Calculated properties

We ran r²SCAN on tetragonal Cu3Pt in I4/mmm and found that its Pt 5d electron count per atom (filled states) is 9.3, its centre of gravity of the occupied Pt 5d states with respect to the Fermi energy is -3.29 eV, its Cu 3d electron count per atom (filled states) is 9.8 and its centre of gravity of the occupied Cu 3d states with respect to the Fermi energy is -2.66 eV.
When YV2Ga2 in I4/mmm (at 5 GPa) is calculated with HSE (remark: without LO-TO splitting), the maximum zone-center phonon frequency (no LO-TO splitting) is 287 cm-1.
When tetragonal BiHfAl in P4/nmm is calculated with HSE, the frequency of the lowest Γ-point optical mode (negative values denote imaginary frequencies) is 48.13 cm-1.
When monoclinic YLiRbI5 in C2/c is calculated with r²SCAN+rVV10, the Rb-site Vzz is 3.55 ×10²¹ V/m², the electric field gradient asymmetry η at the rubidium nucleus is 0.70, the magnitude of e²qQ/h at the Rb site is 11.5 MHz, the highest NQR transition frequency for Rb is 6.18 MHz, the Li-site Vzz is -0.022 ×10²¹ V/m² and the electric field gradient asymmetry η at the lithium nucleus is 0.65.
When holes in the valence band of monoclinic VMgBiO5 in P2_1/c is calculated with r²SCAN + SOC, the peak thermoelectric power factor per relaxation time at 300 K is 15 ×10¹⁰ W/(m K² s), the peak thermoelectric power factor per relaxation time at 600 K is 18 ×10¹⁰ W/(m K² s) and the peak thermoelectric power factor per relaxation time at 900 K is 18 ×10¹⁰ W/(m K² s).
We ran r²SCAN+U on rhombohedral LaCr3(BO3)4 (lanthanum chromium borate) in R32 and found that its average on-site harmonic force constant for lanthanum is 201 N/m, its average on-site harmonic force constant for chromium is 371 N/m, its average on-site harmonic force constant for boron is 606 N/m and its average on-site harmonic force constant for oxygen is 348 N/m.
When PbBr3 in C2/m (+1.12% shear strain between [100] and [010]) is calculated with GW (G₀W₀@HSE06), the calculated bandgap is 3.7 eV.
When hexagonal CoZr2As2 in P6_3/mmc is calculated with r²SCAN, the cohesive energy Ec is 5.39 eV/atom and the theoretical density is 7.45 g/cm^3.
We ran HSE on an As-on-Se antisite defect in monoclinic arsenic triselenide in P2_1/c (4e site (0.13, 0.62, 0.6)) (remark: further charges may be stable) and found that its no-phonon line energy for hole trapping by the defect in charge state -1 is 1.07 eV, its reorganization energy for hole capture by the q = -1 defect is 0.35 eV, its average phonon energy ⟨ħω⟩ for hole trapping at a defect of charge -1 is 16 meV, its lower limit on the Huang–Rhys factor for hole capture by a center of charge -1 is 22.0, its classical energy barrier for hole capture by multiphonon emission at charge -1 is 0.37 eV and its vertical emission energy for radiative hole capture by the -1 state is 0.72 eV.
We ran r²SCAN + SOC on Ra2MnZn2As2O2 in I4/mmm and found that its magnetic anisotropy energy density is -0.11 MJ/m³ and its magnetic anisotropy energy (MAE) is -0.13 meV per magnetic atom.
We ran HSE on tetragonal GaCu2Mg in P4/mmm and found that its calculated bandgap is 0.0 eV.
When TiCoPtZn in F-43m is calculated with r²SCAN (remark: not the ground state), the elastic Debye temperature θD is 354.4 K.